Simulation summary

With HSE, we obtain for SrYCu2O5 [P4/mmm] a calculated least direct gap of 1.62 eV.
With r2SCAN+rVV10, we obtain for ZrN(100) (Fm-3m) on ZnSiN2(010) (Pna21) a shortest distance across of 1.84 Å and an interface dipole of -2.66 eV.
Calculations on VIr [Pm-3m] with r²SCAN yield a density of states within about 0.2 eV of the Fermi level of 0.981 states/eV per atom, a mean Fermi velocity of 3.823 10⁵ m/s, a spin polarisation near the Fermi level of 82.96 % and a largest spin moment on one atom of 1.496 μB.
With r²SCAN, we obtain for VWSi4 [C2/m] an interband ε2 (0.5 eV) of 23, an interband ε2 (0.75 eV) of 16, an interband ε2 (1 eV) of 12, an interband ε2 (1.25 eV) of 10, an interband ε2 (1.5 eV) of 8.5 and an interband ε2 (2 eV) of 8.4.